Simulation summary

compound, symmetry, method, result
GeSi5N8, "Pm, no. 6", PET-OMAD-S (machine-learned potential), cell volume V 151.0 Å³; number of formula units Z 1; volume per atom 10.78 Å³
ZrCoAs, "Pnma, no. 62", LDA, cell volume 172.6 Å³; number of formula units Z 4; volume per atom 14.38 Å³
Cs3Ag2PuBr9, "P-3m1, no. 164", r²SCAN+U, unit-cell volume 532.0 Å³; number of formula units Z 1; volume per atom 35.47 Å³
ScZr2TlC2S2, "R3m, no. 160", r²SCAN, volume of the unit cell (hexagonal axes) 415.4 Å³; number of formula units Z 3
FeCo3C2, "Pm, no. 6", r²SCAN, conventional cell volume 55.26 Å³; number of atoms in the cell 6; volume per atom 9.210 Å³
magnesium aluminate, "Imma, no. 74", PBE, unit cell volume 267.9 Å³; number of formula units Z 4
MgZn5O6, "P31m, no. 157", r²SCAN, unit cell volume (Z = 1) 141.7 Å³
tantalum phosphide, "I4_1md, no. 109", PBE, conventional cell volume (8 atoms) 126.7 Å³
W2NbB2, P4/mbm, SevenNet-0 (machine-learned potential), volume of the unit cell 120.8 Å³; number of formula units Z 2
NbWGe2Si2, "C2/m, no. 12", r²SCAN+D3(BJ)+SOC, unit cell volume 175.0 Å³; number of atoms in the cell 12
Ag4In3Sn3, P3m1, PBEsol, unit cell volume (10 atoms) 229.9 Å³
Fe4Pt3Ga, "I4/mmm, no. 139", r²SCAN, cell volume (16 atoms) 219.5 Å³
Ba2Ir2AgRhB4, "C222, no. 21", r²SCAN, unit cell volume (20 atoms) 357.1 Å³
Th3SnO8, "P2/c, no. 13", r²SCAN, unit-cell volume (Z = 2) 340.1 Å³
Mg4Rh2IrAu, "R-3m, no. 166", r²SCAN, unit-cell volume (hexagonal axes) 363.8 Å³; number of formula units Z 3
strontium stannate, "Imma, no. 74", rigid-ion Morse (force field), conventional cell volume 267.6 Å³; number of formula units Z 4
CuZrF6, P-1, PBEsol, unit cell volume 120.5 Å³; number of formula units Z 1
chalcopyrite AgAlS2, I-42d, PBEsol, unit-cell volume (16 atoms) 331.0 Å³; volume per atom 20.69 Å³
Ca4SnPbO8, "P2/m, no. 10", PET-OMAD-S (machine-learned potential), volume of the unit cell (14 atoms) 186.1 Å³
RhCoPtAl3, "Immm, no. 71", PET-OMat-S (machine-learned potential), unit cell volume 320.3 Å³; number of formula units Z 4; volume per atom 13.35 Å³
HfSc2B6, P6/mmm, HSE06, volume of the conventional unit cell 89.22 Å³; number of formula units Z 1
In2SnBi, P4mm, r²SCAN+rVV10, cell volume V (4 atoms) 110.7 Å³; volume per atom 27.68 Å³
IrNiSi4, "R-3m, no. 166", PBEsol, "conventional cell volume (hexagonal axes, 18 atoms) 256.2 Å³; volume per atom 14.23 Å³"
fcc tin, -, LDA, unit cell volume 102.8 Å³; number of atoms in the cell 4; volume per atom 25.70 Å³
LiCuBi2Se4, "P2/m, no. 10", PET-OMat-S (machine-learned potential), volume of the unit cell (8 atoms) 187.4 Å³
cubic Laves phase yttrium dialuminide, -, "MACE-MPA-0 (a learned potential that was trained on PBE), at its own relaxed structure and not DFT's", cell volume V 488.9 Å³; number of formula units Z 8
LiNdO2, P21/c, r²SCAN, unit cell volume 197.9 Å³; number of formula units Z 4
C2Si, "P3m1, no. 156", PET-MAD-S 1.6 (machine-learned potential), unit cell volume 52.96 Å³; number of formula units Z 2
ScThN2, "R-3m, no. 166", r²SCAN, "cell volume (hexagonal axes, Z = 3) 172.7 Å³"
Ca2SbPS6, Fm-3m, PBE, unit-cell volume (Z = 4) 895.2 Å³
Ba2HgWO6, "I-42m, no. 121", HSE06, unit cell volume 376.8 Å³; number of atoms in the cell 20
HfZr2C, "R-3m, no. 166", r²SCAN, "conventional cell volume (hexagonal axes, 24 atoms) 445.4 Å³"